Simulation summary

NaAgZr2F11 in P-1
functional: r2SCAN
Na root mean square displacement (1D RMSD) at 0 K: 0.075 Å
Ag root mean square displacement (1D RMSD) at 0 K: 0.039 Å
Zr root mean square displacement (1D RMSD) at 0 K: 0.037 Å
F root mean square displacement (1D RMSD) at 0 K: 0.074 Å

half-Heusler AuErPb
functional: r2SCAN
Er root mean square displacement (1D RMSD) at 0 K: 0.034 Å
Au root mean square displacement (1D RMSD) at 0 K: 0.033 Å
Pb root mean square displacement (1D RMSD) at 0 K: 0.032 Å